| compound | space group | functional | result |
|---|---|---|---|
| manganese sulfate | C2/c, #15 | r2SCAN+U | distance to the next valence band of its spin 0.00 eV |
| Sr3LaFe2O8 | Amm2, #38 | r2SCAN+U | electrons per atom (filled shells, O 2p) 5.1; band centre from the valence band top (filled shells, O 2p) -2.53 eV |
| VNi2Pt2 | C2/m, #12 | DFT-r2SCAN | mean Bader charge (V) 1.33 e; mean Bader charge (Ni) 0.06 e; mean Bader charge (Pt) -0.72 e |
| α-niobium oxyphosphate | - | DFT-r2SCAN | electronic permittivity 3.81; ionic permittivity 7.29; refractive index 1.95; birefringence 0.029; reflectance below the gap 0.104; electronic polarisability 9.77 Å³ per formula unit |
| Cu3AsSeS3 | Cm, #8 | DFT-r2SCAN | elastic constant (C44) 45.2 GPa; elastic constant (C55) 45.6 GPa; elastic constant (C66) 21.2 GPa; elastic constant (C15) -0.6 GPa; elastic constant (C25) 1.2 GPa; elastic constant (C35) 0.8 GPa |
| cesium tetrabromothallate(III) | P212121, #19 | r2SCAN+rVV10 | elastic constant (C11) 17.5 GPa; elastic constant (C12) 9.9 GPa; elastic constant (C13) 6.9 GPa; elastic constant (C22) 20.1 GPa; elastic constant (C23) 6.1 GPa; elastic constant (C33) 22.5 GPa |
| Cs5AsSe4Cl2 | Amm2, #38 | r2SCAN+rVV10 | calculated least direct gap 1.74 eV |
| ZnCrIrO6 | P42nm, #102 | DFT-r2SCAN | shear modulus 81.8 GPa; Young's modulus 217 GPa; Poisson ratio 0.32; density 7.33 g/cm³; hydrostatic bulk modulus 203 GPa; universal anisotropy index 2.5 |